Task: estimate the r2SCAN+rVV10 result for anti-Ruddlesden–Popper Ca4Bi2O(001) with a cubic TaC(100) overlayer.
Answer: minimum interfacial distance 2.62 Å and interfacial dipole energy 0.42 eV

Task: estimate the r2SCAN+rVV10 result for I-42d SiO2(101) on P63/mmc WSe2(0001).
Answer: minimum interfacial distance 2.43 Å

Task: estimate the r2SCAN+rVV10 result for tetragonal MgSiAs2(101) with a tetragonal TiAl(110) overlayer.
Answer: minimum interfacial distance 2.46 Å and interfacial dipole energy 0.24 eV

Task: estimate the r2SCAN+rVV10 result for tetragonal ZnGeAs2(110) with an orthorhombic ScSi(010) overlayer.
Answer: minimum interfacial distance 2.61 Å and interfacial dipole energy -2.16 eV

Task: estimate the r2SCAN+rVV10 result for P63/mmc Mg(10-10) on F-43m BeSe(110).
Answer: minimum interfacial distance 2.61 Å and interfacial dipole energy -0.656 eV

Task: estimate the r2SCAN+rVV10 result for rhombohedral Al6Ge5(10-11) with a fcc Au(111) overlayer.
Answer: minimum interfacial distance 2.47 Å

Q: What does r2SCAN+rVV10 give for β-KBiS2(10-14) with a tetragonal CuAl2(211) overlayer?
A: The minimum interfacial distance is 2.31 Å.

Task: estimate the r2SCAN+rVV10 result for Pm-3m ZrRu(110) on I4mm BaSrTi2O6(100) [perovskite (110)].
Answer: minimum interfacial distance 2.01 Å and interfacial dipole energy 0.50 eV

Task: estimate the r2SCAN+rVV10 result for hexagonal SrAgP(10-12) with a hexagonal TaB2(10-11) overlayer.
Answer: minimum interfacial distance 2.03 Å and interfacial dipole energy 1.40 eV

Q: What does r2SCAN+rVV10 give for cubic PbS(111) with an orthorhombic PtSi(101) overlayer?
A: The minimum interfacial distance is 2.43 Å.

Q: What does r2SCAN+rVV10 give for rhombohedral Bi2Te3(0001) with a bcc Mo(111) overlayer?
A: The minimum interfacial distance is 2.80 Å.

Q: What does r2SCAN+rVV10 give for scheelite-type HfGeO4(103) with a tetragonal YSi2(101) overlayer?
A: The minimum interfacial distance is 1.65 Å and the interfacial dipole energy is -1.23 eV.

Q: What does r2SCAN+rVV10 give for P-3m1 Zr5Te6(11-20) on I-42d SiO2(110)?
A: The minimum interfacial distance is 1.93 Å.

Q: What does r2SCAN+rVV10 give for β-K2SO4(001) with a tetragonal Ta2B(101) overlayer?
A: The minimum interfacial distance is 2.36 Å and the interfacial dipole energy is 3.04 eV.

Q: What does r2SCAN+rVV10 give for Fm-3m NiSi2(110) on I-42d ZnGeAs2(100)?
A: The minimum interfacial distance is 2.29 Å and the interfacial dipole energy is 0.15 eV.

Q: What does r2SCAN+rVV10 give for cubic Mg2Sn(110) with an orthorhombic CoB(210) overlayer?
A: The minimum interfacial distance is 2.31 Å and the interfacial dipole energy is 1.52 eV.

Q: What does r2SCAN+rVV10 give for orthorhombic Ba2ZnSb2(010) with a hexagonal Cr2AlC(0001) overlayer?
A: The minimum interfacial distance is 2.64 Å and the interfacial dipole energy is 2.32 eV.

Q: What does r2SCAN+rVV10 give for orthorhombic Sb2S3(100) with a hexagonal AuSn(0001) overlayer?
A: The minimum interfacial distance is 2.39 Å and the interfacial dipole energy is -0.25 eV.

Task: estimate the r2SCAN+rVV10 result for cubic MgS(100) with a tetragonal Pd4Se(001) overlayer.
Answer: minimum interfacial distance 2.35 Å and interfacial dipole energy 0.59 eV

Q: What does r2SCAN+rVV10 give for tetragonal TaAs(001) with a hexagonal Ti(0001) overlayer?
A: The minimum interfacial distance is 2.63 Å.

Q: What does r2SCAN+rVV10 give for Cmcm Y3Ge4(001) on P-62m CaAgAs(10-10)?
A: The minimum interfacial distance is 2.55 Å and the interfacial dipole energy is -0.56 eV.

Task: estimate the r2SCAN+rVV10 result for orthorhombic YBO3(100) with a tetragonal Nb21S8(100) overlayer.
Answer: minimum interfacial distance 2.11 Å and interfacial dipole energy 1.25 eV

Task: estimate the r2SCAN+rVV10 result for trigonal La2O2Se(01-11) with a hexagonal Nd(0001) overlayer.
Answer: minimum interfacial distance 2.37 Å and interfacial dipole energy 1.06 eV

Task: estimate the r2SCAN+rVV10 result for orthorhombic Ag2O3(010) with a rhombohedral B13C2(01-12) overlayer.
Answer: minimum interfacial distance 1.24 Å and interfacial dipole energy -0.930 eV

Q: What does r2SCAN+rVV10 give for I-42d SiO2(001) on Cmmm CdUO4(010)?
A: The minimum interfacial distance is 1.63 Å.

Task: estimate the r2SCAN+rVV10 result for I4/mmm In(110) on Pnma BaI2(100).
Answer: minimum interfacial distance 3.21 Å and interfacial dipole energy -0.148 eV

Q: What does r2SCAN+rVV10 give for tetragonal Bi2O2Se(101) with a C49 ZrSi2(021) overlayer?
A: The minimum interfacial distance is 1.66 Å.

Task: estimate the r2SCAN+rVV10 result for Fm-3m ErAs(100) on R-3m RbHoS2(0001).
Answer: minimum interfacial distance 3.69 Å and interfacial dipole energy 2.27 eV

Task: estimate the r2SCAN+rVV10 result for α-ThSiO4(100) with a tetragonal NbAs(101) overlayer.
Answer: minimum interfacial distance 2.12 Å and interfacial dipole energy 0.77 eV

Task: estimate the r2SCAN+rVV10 result for cubic GaSb(110) with a hexagonal Co(0001) overlayer.
Answer: minimum interfacial distance 2.41 Å and interfacial dipole energy 0.73 eV

Q: What does r2SCAN+rVV10 give for cubic Li3Sb(111) with a hexagonal Hf(0001) overlayer?
A: The minimum interfacial distance is 2.93 Å and the interfacial dipole energy is 2.77 eV.

Q: What does r2SCAN+rVV10 give for tetragonal NaMgAs(101) with a trigonal Ta2C(01-11) overlayer?
A: The minimum interfacial distance is 2.18 Å and the interfacial dipole energy is 2.45 eV.